Calculated properties

When Sr2CrNbO6 (space group I4/m) is calculated with DFT (r2SCAN), the cell volume V (20 atoms) is 244.4 Å³.

We ran GFN1-xTB (tight binding) on bismuth(III) telluride (space group R3m) and found that its cell volume (hexagonal axes) is 451.8 Å³, its number of atoms in the cell is 15 and its volume per atom is 30.12 Å³.

We ran DFT (PBEsol) on MgGeS3 (space group Pnma) and found that its conventional cell volume (Z = 4) is 360.6 Å³.

When Cr2NiCuO8 (space group C2/m) is calculated with r2SCAN+U, the volume of the unit cell (Z = 2) is 280.3 Å³ and the volume per atom is 11.68 Å³.

We ran DFT (PBEsol) on InCuAsCl (space group R3m) and found that its volume of the conventional unit cell (hexagonal axes, Z = 3) is 295.9 Å³.

We ran DFT (r2SCAN) on Hf2MgLiB5 (space group R3m) and found that its volume of the conventional unit cell (hexagonal axes) is 634.0 Å³ and its number of atoms in the cell is 54.

We ran DFT (r2SCAN) on GaCoMnV (space group F-43m) and found that its unit cell volume (16 atoms) is 196.3 Å³ and its volume per atom is 12.27 Å³.

We ran PET-OMat-S (machine-learned potential) on PtFe3Si4 (space group R3) and found that its unit cell volume (hexagonal axes) is 284.6 Å³, its number of atoms in the cell is 24 and its volume per atom is 11.86 Å³.

When In4Al4AsP3Bi4 (space group Imm2) is calculated with PET-OMat-S (machine-learned potential), the cell volume is 956.8 Å³, the number of atoms in the cell is 32 and the volume per atom is 29.90 Å³.

When Ga6AlInN8 (space group Cm) is calculated with GFN1-xTB (tight binding), the unit cell volume (32 atoms) is 426.9 Å³.

We ran r2SCAN+SOC on Ca2SrSb2 (space group P-3m1) and found that its unit cell volume is 182.4 Å³ and its number of formula units Z is 1.

When Ti2Se3Te (space group P-6m2) is calculated with r2SCAN+D3(BJ), the conventional cell volume (12 atoms) is 278.5 Å³.

When GaAuMg2Se4 (space group I-42m) is calculated with MN15, the cell volume V (16 atoms) is 405.0 Å³.

We ran B3LYP on Cs2In2(Te4O10)(TeO3)2 (space group P-1) and found that its volume of the unit cell is 513.2 Å³ and its number of formula units Z is 1.

When Li2NaAsBr6 (space group R-3) is calculated with DFT (r2SCAN), the volume of the unit cell (hexagonal axes, Z = 3) is 811.3 Å³.

We ran DFT (r2SCAN) on GaBa2RbSe4 (space group Pnma) and found that its unit-cell volume (Z = 4) is 1025 Å³.

When Nb2Ta2Si3Ge (space group Pm) is calculated with PET-OMAD-S (machine-learned potential), the cell volume V is 127.3 Å³ and the number of formula units Z is 1.

We ran PET-OMat-S (machine-learned potential) on Pb3SnSSe2Te (space group Fmm2) and found that its cell volume is 1942 Å³ and its number of atoms in the cell is 64.

We ran DFT (r2SCAN) on BaPd2P4 (space group I4/mmm) and found that its cell volume V (Z = 2) is 279.4 Å³ and its volume per atom is 19.96 Å³.

When Au4Rb5CsI2 (space group C2) is calculated with MACE-MPA-0 (machine-learned potential), the unit cell volume is 1123 Å³, the number of atoms in the cell is 24 and the volume per atom is 46.78 Å³.

When ordered Si1.5Sn0.5C (space group Cm) is calculated with DFT (PBE), the cell volume is 390.0 Å³ and the number of atoms in the cell is 24.

When Pt3Co3Ru3V2Ta (space group P-1) is calculated with DFT (PBEsol), the volume of the unit cell is 156.6 Å³ and the number of formula units Z is 1.

When OsSrNa2O6 (space group Fm-3m) is calculated with SevenNet-l3i5+D3(BJ) (machine-learned potential), the cell volume is 620.9 Å³ and the number of formula units Z is 4.

We ran DFT (PBEsol) on Ce2Fe2O3S2 (space group I4/mmm) and found that its unit cell volume is 245.6 Å³ and its number of formula units Z is 2.